DFT results

formula  symmetry  functional  result
Ta2PtSe7  C2/m  r2SCAN+rVV10  elastic stiffness C46 -8.1 GPa
TbMoO4Br  P-1  r2SCAN meta-GGA  elastic stiffness C45 2.1 GPa; elastic stiffness C46 4.3 GPa; elastic stiffness C56 0.8 GPa
CoRuAs4  P2/m  r2SCAN meta-GGA  elastic stiffness C46 -8.1 GPa
C15H12N2O3  P21  r2SCAN+rVV10  elastic stiffness C11 17.1 GPa; elastic stiffness C12 8.7 GPa; elastic stiffness C13 7.9 GPa; elastic stiffness C22 14.9 GPa; elastic stiffness C23 7.7 GPa; elastic stiffness C33 18.2 GPa
Ba4Pt2Ga3  C2/m  r2SCAN meta-GGA  elastic stiffness C11 45.2 GPa; elastic stiffness C12 30.8 GPa; elastic stiffness C13 20.8 GPa; elastic stiffness C22 65.4 GPa; elastic stiffness C23 22.6 GPa; elastic stiffness C33 50.8 GPa
TaFeSi  Pnma  r2SCAN meta-GGA  elastic stiffness C11 352 GPa; elastic stiffness C12 182 GPa; elastic stiffness C13 94.9 GPa; elastic stiffness C22 290 GPa; elastic stiffness C23 133 GPa; elastic stiffness C33 309 GPa
ZrV2Se4  Cm  r2SCAN meta-GGA  elastic stiffness C46 8.3 GPa
Sr2Au6AlSi  R-3m  r2SCAN meta-GGA  elastic stiffness C11 124 GPa; elastic stiffness C12 64.7 GPa; elastic stiffness C13 69.2 GPa; elastic stiffness C33 101 GPa; elastic stiffness C44 20.3 GPa; elastic stiffness C14 -9.1 GPa
TaPt9Al2  P4/mmm  r2SCAN meta-GGA  elastic stiffness C11 355 GPa; elastic stiffness C12 202 GPa; elastic stiffness C13 205 GPa; elastic stiffness C33 349 GPa; elastic stiffness C44 120 GPa; elastic stiffness C66 123 GPa
CaLaCu2  Amm2  r2SCAN meta-GGA  elastic stiffness C44 16.5 GPa; elastic stiffness C55 22.5 GPa; elastic stiffness C66 15.1 GPa
Zn3CoFe8O16  P-4m2  r2SCAN+U  elastic stiffness C11 297 GPa; elastic stiffness C12 106 GPa; elastic stiffness C13 149 GPa; elastic stiffness C33 255 GPa; elastic stiffness C44 94.5 GPa; elastic stiffness C66 51.8 GPa
Mn2Al  Cmcm  r2SCAN meta-GGA  elastic stiffness C11 107 GPa; elastic stiffness C12 54.2 GPa; elastic stiffness C13 42.8 GPa; elastic stiffness C22 98.0 GPa; elastic stiffness C23 60.9 GPa; elastic stiffness C33 125 GPa
BaMg6Zn6  Immm  r2SCAN meta-GGA  elastic stiffness C44 35.3 GPa; elastic stiffness C55 35.1 GPa; elastic stiffness C66 29.6 GPa
La7Sn3N2  Cmmm  r2SCAN meta-GGA  elastic stiffness C55 38.3 GPa; elastic stiffness C66 32.3 GPa
Y6BiP3Se2  C2/m  r2SCAN meta-GGA  elastic stiffness C11 177 GPa; elastic stiffness C12 28.9 GPa; elastic stiffness C13 35.4 GPa; elastic stiffness C22 150 GPa; elastic stiffness C23 65.1 GPa; elastic stiffness C33 142 GPa
Hf2TaGe6  C222  r2SCAN meta-GGA  elastic stiffness C11 276 GPa; elastic stiffness C12 55.8 GPa; elastic stiffness C13 59.2 GPa; elastic stiffness C22 273 GPa; elastic stiffness C23 59.7 GPa; elastic stiffness C33 360 GPa